First-principles data

formula; space group; method; volume [Å³ per atom]
Co4Ga3Al; P4/mmm; r²SCAN; 11.4